DFT results

crystal & space group & method & result \\
\hline
La2Co2Zn2C & C2/m & r2SCAN & 5d-projected local density of states at the Fermi level per eV per lanthanum atom 0.60; 4f-projected local density of states at the Fermi level per eV per lanthanum atom 0.060; 3d-projected local density of states at the Fermi level per eV per cobalt atom 0.59; 3d-projected local density of states at the Fermi level per eV per zinc atom 0.013; 2p-projected local density of states at the Fermi level per eV per carbon atom 0.24 \\
Al$_2$IrFe & P4/mmm & r2SCAN & 3d-projected local density of states at the Fermi level per eV per iron atom 0.33; 5d-projected local density of states at the Fermi level per eV per iridium atom 0.098; 3p-projected local density of states at the Fermi level per eV per aluminum atom 0.064 \\
V$_5$Si$_2$P & I4/mcm & r2SCAN & 3d-projected local density of states at the Fermi level per eV per vanadium atom 1.07; 3p-projected local density of states at the Fermi level per eV per silicon atom 0.086; 3p-projected local density of states at the Fermi level per eV per phosphorus atom 0.078 \\
Sr2AgGa5 & Cmcm & r2SCAN & 4d-projected local density of states at the Fermi level per eV per strontium atom 0.38; 4d-projected local density of states at the Fermi level per eV per silver atom 0.037; 4s-projected local density of states at the Fermi level per eV per gallium atom 0.045; 4p-projected local density of states at the Fermi level per eV per gallium atom 0.27 \\
Ga$_4$PtRh & I4$_1$/amd & r2SCAN & 4d-projected local density of states at the Fermi level per eV per rhodium atom 0.48; 5d-projected local density of states at the Fermi level per eV per platinum atom 0.23; 4s-projected local density of states at the Fermi level per eV per gallium atom 0.052; 4p-projected local density of states at the Fermi level per eV per gallium atom 0.33 \\
TaCr$_2$Te$_6$ & C2/m & r²SCAN+rVV10 & 3d-projected local density of states at the Fermi level per eV per chromium atom 0.17; 5d-projected local density of states at the Fermi level per eV per tantalum atom 0.54; 5s-projected local density of states at the Fermi level per eV per tellurium atom 0.005; 5p-projected local density of states at the Fermi level per eV per tellurium atom 0.28 \\
BiPd$_5$Mg$_2$ & I4/mmm & r2SCAN & 4d-projected local density of states at the Fermi level per eV per palladium atom 0.23; 6s-projected local density of states at the Fermi level per eV per bismuth atom 0.092; 6p-projected local density of states at the Fermi level per eV per bismuth atom 0.60 \\
RhMnCaGe$_2$ & I$\bar{4}$m2 & r2SCAN & 3d-projected local density of states at the Fermi level per eV per calcium atom 0.27; 3d-projected local density of states at the Fermi level per eV per manganese atom 0.56; 4d-projected local density of states at the Fermi level per eV per rhodium atom 0.56; 4s-projected local density of states at the Fermi level per eV per germanium atom 0.026; 4p-projected local density of states at the Fermi level per eV per germanium atom 0.33 \\
NbRh2Al3 & P4/mmm & r2SCAN & 4d-projected local density of states at the Fermi level per eV per niobium atom 0.79; 4d-projected local density of states at the Fermi level per eV per rhodium atom 0.46; 3p-projected local density of states at the Fermi level per eV per aluminum atom 0.16 \\
Al$_3$Ba$_4$Si & Pmm2 & r2SCAN & 5d-projected local density of states at the Fermi level per eV per barium atom 0.32; 3p-projected local density of states at the Fermi level per eV per aluminum atom 0.32; 3p-projected local density of states at the Fermi level per eV per silicon atom 0.12 \\
Zn$_5$HfMg$_4$ & P4/mmm & r2SCAN & 5d-projected local density of states at the Fermi level per eV per hafnium atom 0.83; 3d-projected local density of states at the Fermi level per eV per zinc atom 0.006 \\
La$_4$Ca$_2$As$_3$N$_2$ & I4/mmm & r²SCAN+rVV10 & 3d-projected local density of states at the Fermi level per eV per calcium atom 0.034; 5d-projected local density of states at the Fermi level per eV per lanthanum atom 0.51; 4f-projected local density of states at the Fermi level per eV per lanthanum atom 0.045; 4s-projected local density of states at the Fermi level per eV per arsenic atom 0.001; 4p-projected local density of states at the Fermi level per eV per arsenic atom 0.088; 2p-projected local density of states at the Fermi level per eV per nitrogen atom 0.023 \\
Ga$_4$RhFeY$_2$ & Amm2 & r2SCAN & 4d-projected local density of states at the Fermi level per eV per yttrium atom 0.49; 3d-projected local density of states at the Fermi level per eV per iron atom 0.83; 4d-projected local density of states at the Fermi level per eV per rhodium atom 0.39; 4s-projected local density of states at the Fermi level per eV per gallium atom 0.026; 4p-projected local density of states at the Fermi level per eV per gallium atom 0.23 \\
Y$_5$Ge$_3$O & P6$_3$/mcm & r2SCAN & 4d-projected local density of states at the Fermi level per eV per yttrium atom 0.54; 4s-projected local density of states at the Fermi level per eV per germanium atom 0.003; 4p-projected local density of states at the Fermi level per eV per germanium atom 0.046; 2p-projected local density of states at the Fermi level per eV per oxygen atom 0.032 \\
Zn$_3$Pt$_2$NiY$_3$ & P$\bar{6}$2m & r2SCAN & 4d-projected local density of states at the Fermi level per eV per yttrium atom 1.07; 3d-projected local density of states at the Fermi level per eV per nickel atom 0.59; 5d-projected local density of states at the Fermi level per eV per platinum atom 0.17; 3d-projected local density of states at the Fermi level per eV per zinc atom 0.009 \\
hexagonal Laves phase Fe$_2$Ta & - & r2SCAN & 5d-projected local density of states at the Fermi level per eV per tantalum atom 1.16; 3d-projected local density of states at the Fermi level per eV per iron atom 0.56 \\